{"compound": "Sc3TaRh4", "space_group": "Im-3m", "method": "r²SCAN", "volumetric mass density [g/cm³]": 9.23, "E_hull (compound itself excluded from the hull) [meV/atom]": 72, "E_coh per atom [eV/atom]": 6.09, "electronic DOS g(EF) [per eV per atom]": 0.91}
{"compound": "triclinic CoTi₂WN₅", "space_group": "P1", "method": "r²SCAN", "volumetric mass density [g/cm³]": 7.10, "E_coh per atom [eV/atom]": 6.04, "electronic DOS g(EF) [per eV per atom]": 0.06}
{"compound": "monoclinic CrPd₂Zn₆", "space_group": "C2/m", "method": "PBEsol", "volumetric mass density [g/cm³]": 8.705, "average nearest-neighbor distance [Å]": 2.635, "a [Å]": 11.25, "unit cell dimension b [Å]": 3.838, "c-axis lattice parameter [Å]": 6.118, "conventional unit cell angle β [deg]": 108.4}
{"compound": "amorphous Ge45Si18Se37", "method": "r2SCAN+rVV10", "remark": "a learned potential made the glass", "gravimetric density [g/cm³]": 4.298, "Young's modulus of elasticity [GPa]": 43.401, "average coordination number": 3.240, "average bond length d_avg [Å]": 2.415, "formation energy per atom (E_form) [eV/atom]": -0.074}